DFT results

[PET-OMat-S (machine-learned potential)] Hf2MoMnAl2 (Amm2): lowest zone-center optical phonon frequency (negative if imaginary) = 73.07 1/cm